Computed values

r²SCAN+rVV10 gives Ca4Bi2Te (space group I-42d) a total magnetic moment of 0.00 μB per formula unit. r²SCAN+rVV10 gives SeS3 (space group P21) a net moment per formula unit of 0.00 μB. r2SCAN predicts that BiPt4Te3 (space group Imm2) has a magnetic moment of 0.00 μB per formula unit. PBEsol predicts that CoRu (space group Pmma) (remark: other calculations of this phase find no net moment) has a total magnetic moment of 0.58 μB per formula unit. r2SCAN gives Al₂Ru₃Ce₅ (space group I2₁3) a net magnetic moment of 4.12 μB per formula unit. r2SCAN gives SnFe₂CrGe₂ (space group Cmmm) a total spin moment of 6.02 μB/formula unit. revPBE+D3 predicts that Sn₃Sc₅ (space group P6₃/mcm) has a magnetic moment of 0.00 μB/formula unit. r2SCAN gives CrRuZn (space group I4mm) a total spin moment of 0.00 μB per formula unit. PBE gives ZnCsSbTe (space group P4/nmm) a total spin moment per formula unit of 0.00 μB. PBEsol gives ZnTe (space group F-43m) a net magnetic moment of 0.00 μB/formula unit. rMS-RPBEl predicts that Ni₂Ag₄Ti₂B (space group I4/mmm) (remark: another spin order may be lower) has a magnetic moment of 4.13 μB per formula unit. r²SCAN+rVV10 predicts that SnThSe₃ (space group Pnma) has a net moment per formula unit of 0.00 μB. r2SCAN predicts that WNbTaTi (space group Cmm2) has a total spin moment of 0.00 μB/formula unit. LDA gives Fe4Ir4Mn4AlGa3 (space group P-43m) (remark: another spin order may be lower) a total spin moment of 11.09 μB/formula unit. r2SCAN gives Ag₆LiF₁₂ (space group P-1) a net moment per formula unit of 3.00 μB. r2SCAN gives Pt₃Mg₂LiSb₃ (space group P3m1) a net moment per formula unit of 0.00 μB. r²SCAN+rVV10 predicts that Sc₆Ge₇Br (space group Cmcm) has a total spin moment per formula unit of 0.00 μB. r2SCAN gives Au₂ZnSiTe₄ (space group I-42m) a total magnetization per formula unit of 0.00 Bohr magnetons. r2SCAN gives Eu(BH4)2 (space group Pbcn) a magnetic moment of 7.00 μB/formula unit. PBEsol predicts that Cr₂V₃B₆ (space group Cmmm) has a total moment μ_tot of 0.00 μB per formula unit. r²SCAN+U predicts that MnGeF₆ (space group R-3) has a total spin moment per formula unit of 0.00 μB. PBEsol gives Fe₂UP₂ (space group P4/nmm) (remark: doubtful) a net moment per formula unit of 0.24 μB. r2SCAN gives WSc₂B₃ (space group Cmcm) a net moment per formula unit of 0.00 μB. r2SCAN predicts that YMnAl (space group P4122) has a net magnetic moment of 0.00 μB per formula unit. r2SCAN predicts that olivine-type ErNaGeO₄ (remark: 4f moments left out) has a magnetic moment per formula unit of 0.00 μB. r2SCAN gives HgNiY (space group Cmcm) a total magnetic moment of 0.00 μB/formula unit. HSE06+D3 gives La₃GeI₅ (space group P2₁/m) a magnetic moment of 0.00 μB/formula unit. HISS gives Co₄IrZr (space group F-43m) (remark: another spin order may be lower) a magnetic moment of 7.07 μB/formula unit. r2SCAN predicts that TcMoTaHf₃Ba₆O₁₈ (space group P6₃mc) has a net magnetic moment of 0.00 μB/formula unit. r2SCAN gives GaCoRhTi (space group I-4m2) a magnetic moment of 0.00 μB/formula unit. rev-vdW-DF2 predicts that AlTe (space group P6₃/mmc) has a magnetic moment of 0.00 μB/formula unit. r2SCAN predicts that CaGe₃₈TcTe₈Se₃₂ (space group P1) (remark: the magnetic order is undecided) has a total spin moment of 5.00 μB/formula unit.